DFT results

| formula | symmetry | theory | ΔE_f [eV atom⁻¹] |
|---|---|---|---|
| LuMnO3 | Pnma | r2SCAN+U | -3.00 |
| AlCuPt₄ | Cm, monoclinic | r²SCAN | -0.51 |
| IrMg₆Pt₅ | P2/m, monoclinic | r²SCAN | -0.81 |
| Br₄CsGa₂LiS₂ | P1, triclinic | HSE | -1.27 |